First-principles data

Task: estimate the SCAN result for MgZnHfSnO6 (R3).
Answer: conventional cell volume (hexagonal axes) 336.5 Å³, number of atoms in the cell 30 and volume per atom 11.22 Å³